tetragonal UFeAs2 (P4/nmm, No. 129), +1% uniaxial strain along [100] by r²SCAN => average DOS within approximately ±0.2 eV of the Fermi level 0.980 states/eV per atom, spin polarization near the Fermi level 2.99 %, largest on-site spin moment 1.588 μ_B
orthorhombic NbRuIrCo (Pmmm, No. 47), +1.6% biaxial strain in the (001) plane by rMS-RPBEl => average DOS within approximately ±0.2 eV of the Fermi level 0.762 states/eV per atom, average vF 4.199 10⁵ m/s, E_strain 9.990 meV atom⁻¹, mean in-plane stress σ∥ (positive = tensile) 7.263 GPa